Computed values

Nb₂MoAl₇Co in Cm
functional: hybrid DFT (HSE06)
unit cell volume (22 atoms): 330.3 Å³

TaNbC in Fmmm
functional: DFT (PBEsol)
unit cell volume (Z = 8): 305.1 Å³
volume per atom: 12.71 Å³

Na₂Sc₂PaSe₆ in C2/m
functional: r2SCAN+rVV10
unit cell volume (22 atoms): 566.5 Å³

Cs2MgSi in Cmcm
functional: vdW-DF
unit cell volume: 711.7 Å³
number of formula units Z: 4

Ca₂RhGa₂ in C2/m
functional: DFT (r2SCAN)
unit cell volume (Z = 4): 443.8 Å³

α-lead(II) fluoride in Pnma
functional: DFT (r2SCAN)
unit cell volume: 194.2 Å³
number of atoms in the cell: 12
volume per atom: 16.18 Å³

YCBr in C2/m
functional: DFT (r2SCAN)
unit cell volume: 268.1 Å³
number of atoms in the cell: 12

CdZn₃S₃Te in Cm
functional: hybrid DFT (HSE06)
unit cell volume: 374.6 Å³
number of atoms in the cell: 16